First-principles data

At the PET-MAD-S 1.6 (machine-learned potential) level, Zn2Cd3SeTe4 [Cm] shows a conventional cell volume of 621.9 Å³, a number of atoms in the cell of 20 and a volume per atom of 31.09 Å³.

At the PBEsol level, YCo2Cu3 [P6/mmm] shows a cell volume (Z = 1) of 81.84 Å³.

At the r2SCAN level, KMoO2(AsO4) [Fddd] shows a unit-cell volume of 2300 Å³, a number of formula units Z of 16 and a volume per atom of 15.97 Å³.

At the PET-OMat-S (machine-learned potential) level, NbAu5 [Cmmm] shows a unit cell volume (Z = 2) of 216.5 Å³.